First-principles data

Task: estimate the r2SCAN result for glassy SiNH (atomic ratio Si:N:H = 44:21:35, ρ = 2.354 g/cm³) (remark: a learned potential made the glass).
Answer: static dielectric constant 10.212

Task: estimate the TM result for tetragonal Cu5Ni (No. 123) (remark: doubtful: it includes the strain energy of another functional's geometry).
Answer: formation energy 0.0 eV/atom

Task: estimate the r2SCAN result for orthorhombic Mn5Co6Ga (No. 65).
Answer: density 8.45 g/cm³, energy above competing phases 53 meV/atom, cohesive energy 4.09 eV/atom and states at Fermi level 0.59 per eV per atom

Q: What does r2SCAN give for rhombohedral PdAu2Sn3 (No. 167)?
A: The unscreened plasma energy of free electrons is 6.57 eV, the least unscreened plasma energy over polarisations is 6.26 eV, the lowest plasmon is 12.13 eV, the plasmonic quality −ε1/ε2 at 633 nm is 0.87, the sunlight absorbed by an opaque piece is 25 % and the daylight through a 10 nm film is 20 %.

Task: estimate the G0W0+BSE result for monoclinic C6H10O6 (No. 5) (under 4 GPa).
Answer: binding energy of the lowest direct exciton 2.234 eV, energy of the lowest bright exciton 7.173 eV and refractive index at 589 nm with excitons 1.591

Task: estimate the r2SCAN result for tetragonal BiSc8S4 (No. 87).
Answer: interband ε2 (0.5 eV) 59, interband ε2 (0.75 eV) 51, interband ε2 (1 eV) 36, interband ε2 (1.25 eV) 22, interband ε2 (1.5 eV) 17 and interband ε2 (2 eV) 14

Task: estimate the r2SCAN result for monoclinic MgB2S4O16 (No. 15).
Answer: bulk modulus 35 GPa

Q: What does r2SCAN give for tetragonal Hf4AlP (No. 97)?
A: The mean Bader basin volume (Hf) is 18.2 Å³, the mean Bader basin volume (Al) is 17.3 Å³ and the mean Bader basin volume (P) is 22.5 Å³.

Q: What does r2SCAN give for triclinic Ge3MoO9 (100) (No. 1)?
A: The surface energy is 0.5 J/m2.

Task: estimate the r2SCAN result for monoclinic AgBi3O6 (No. 10).
Answer: hole mass (harmonic mean over directions) 2.665 m_e

Task: estimate the r²SCAN+rVV10 result for monoclinic InSbO2F4 (001) (No. 14) (remark: from the mean of two faces 0.7 eV apart).
Answer: surface semilocal electron affinity 6.49 eV and surface semilocal ionisation energy 8.92 eV

Task: estimate the r2SCAN result for tetragonal LaNiAuGa2 (No. 129).
Answer: volume 19 Å³/atom

Q: What does r2SCAN give for V4Al23 (P63/mmc) (at 300 K) (remark: metallic, and in good metals electrons carry most of the heat; the lattice part leaves out scattering by electrons, so may be too high)?
A: The lattice thermal conductivity is 3.8 W/(m K), the isotopically pure lattice thermal conductivity is 3.8 W/(m K), the lattice thermal conductivity in 100 nm grains is 2.9 W/(m K), the lattice thermal diffusivity is 1.7 mm²/s, the isochoric heat capacity is 2.31 MJ/(m³ K) and the heat capacity weighted anharmonic linewidth percent of frequency is 1.2.

Q: What does r2SCAN give for Heusler Zr2TiAl?
A: The shear modulus is 41.2 GPa, the Young's modulus is 109 GPa, the Poisson ratio is 0.32, the density is 5.30 g/cm³, the hydrostatic bulk modulus is 104 GPa and the universal anisotropy index is 2.1.

Task: estimate the r2SCAN result for amorphous Zr63Ta37 (remark: a learned potential made the glass; some cells are partly ordered; not converged).
Answer: thermopower at 300 K 4.8 μV/K

Task: estimate the r2SCAN result for tetragonal Cu2AuAsS4 (No. 121).
Answer: states at Fermi level with spin-orbit coupling 0.007 per eV per atom

Q: What does optB88-vdW give for rhombohedral Sb4TeS2 (10-11) (No. 166)?
A: The work function is 4.8 eV.

Task: estimate the r²SCANh result for trigonal Hf2N2S (No. 164).
Answer: formation energy -2.0 eV/atom

Q: What does r²SCAN+rVV10 give for BaZnMnTe3 (Cmcm)?
A: The rms displacement along one axis at 298 K (Ba) is 0.131 Å, the rms displacement along one axis at 298 K (Zn) is 0.122 Å, the rms displacement along one axis at 298 K (Mn) is 0.140 Å and the rms displacement along one axis at 298 K (Te) is 0.116 Å.

Task: estimate the r²SCAN+U result for monoclinic Zn3Fe8GaO16 (No. 6).
Answer: other spins edge below the valence band top 0.97 eV and other spins edge above the conduction band bottom 0.13 eV

Task: estimate the r2SCAN result for rhombohedral CaYO2 (No. 166).
Answer: volume 17 Å³/atom

Q: What does HSE06 give for tetragonal RaMnSbF (100) (No. 129) (slab thickness = 4.5 Å) (remark: not the ground state)?
A: The calculated band gap is 0.0 eV.

Task: estimate the r²SCAN+rVV10 result for monoclinic C14H24N2NiO15P4 (No. 15) (under 1 GPa).
Answer: longest distance from N to its first shell of neighbours 1.347 Å and change in volume -3.974 %

Q: What does PBEsol give for trigonal NiPt2I9 (No. 150)?
A: The density is 7.028 g/cm³, the mean distance to the nearest neighbour is 2.700 Å, the lattice constant a is 6.692 Å, the lattice constant c is 9.692 Å, the mean distance from Pt to its 6 nearest neighbours is 2.703 Å and the mean distance from Ni to its 6 nearest neighbours is 2.724 Å.